| crystal | symmetry | theory | result |
|---|---|---|---|
| hexagonal NiTiAs | P-62m | r2SCAN meta-GGA | titanium electric field gradient (Vzz) -1.05 ×10²¹ V/m²; asymmetry parameter η of the Ti EFG tensor 0.59; modulus of the titanium nuclear quadrupole coupling e²Qq/h 6.25 MHz; highest ν_NQR(Ti) 1.29 MHz; nickel electric field gradient (Vzz) -0.45 ×10²¹ V/m²; asymmetry parameter η of the Ni EFG tensor 0.80 |
| Ruddlesden–Popper Nb2SrLi2O7 | Cmcm | r2SCAN meta-GGA | lithium electric field gradient (Vzz) 0.123 ×10²¹ V/m²; asymmetry parameter η of the Li EFG tensor 0.79; modulus of the lithium nuclear quadrupole coupling e²Qq/h 0.119 MHz; highest ν_NQR(Li) 0.065 MHz; strontium electric field gradient (Vzz) -2.92 ×10²¹ V/m²; asymmetry parameter η of the Sr EFG tensor 0.58 |
| orthorhombic AlZn3Au2 | Cmcm | r2SCAN meta-GGA | aluminum electric field gradient (Vzz) -1.52 ×10²¹ V/m²; asymmetry parameter η of the Al EFG tensor 0.27; modulus of the aluminum nuclear quadrupole coupling e²Qq/h 5.39 MHz; highest ν_NQR(Al) 1.59 MHz |
| orthorhombic LuNaK2P2 | Ibam | r²SCAN+rVV10 | potassium electric field gradient (Vzz) -0.74 ×10²¹ V/m²; asymmetry parameter η of the K EFG tensor 0.42; modulus of the potassium nuclear quadrupole coupling e²Qq/h 1.08 MHz; highest ν_NQR(K) 0.557 MHz; sodium electric field gradient (Vzz) 0.88 ×10²¹ V/m²; asymmetry parameter η of the Na EFG tensor 0.98 |
| orthorhombic ReAcLi2N4 | Pmn21 | r2SCAN meta-GGA | rhenium electric field gradient (Vzz) 11.2 ×10²¹ V/m²; asymmetry parameter η of the Re EFG tensor 0.67; modulus of the rhenium nuclear quadrupole coupling e²Qq/h 524 MHz; highest ν_NQR(Re) 146 MHz |
| monoclinic C12H15NO | P21 | r²SCAN+rVV10 | oxygen electric field gradient (Vzz) -16.7 ×10²¹ V/m²; asymmetry parameter η of the O EFG tensor 0.29; modulus of the oxygen nuclear quadrupole coupling e²Qq/h 10.3 MHz; highest ν_NQR(O) 3.06 MHz; nitrogen electric field gradient (Vzz) -7.97 ×10²¹ V/m²; asymmetry parameter η of the N EFG tensor 0.06 |
| orthorhombic Zn2Au5 | Ibam | r2SCAN meta-GGA | zinc electric field gradient (Vzz) 2.55 ×10²¹ V/m²; asymmetry parameter η of the Zn EFG tensor 0.85; modulus of the zinc nuclear quadrupole coupling e²Qq/h 7.51 MHz; highest ν_NQR(Zn) 2.03 MHz |
| Cs2CdMnCl6 | Fm-3m | r²SCAN+U+rVV10 | cesium electric field gradient (Vzz) 0.00 ×10²¹ V/m²; cadmium electric field gradient (Vzz) 0.021 ×10²¹ V/m²; asymmetry parameter η of the Cd EFG tensor 0.00; manganese electric field gradient (Vzz) 0.02 ×10²¹ V/m²; asymmetry parameter η of the Mn EFG tensor 0.00; modulus of the manganese nuclear quadrupole coupling e²Qq/h 0.159 MHz |